Calculated properties

[DFT (r2SCAN)] BaZr2N3 (space group Immm): wavelength at the reflectance minimum = 530 nm, minimum reflectance of the dip = 17 %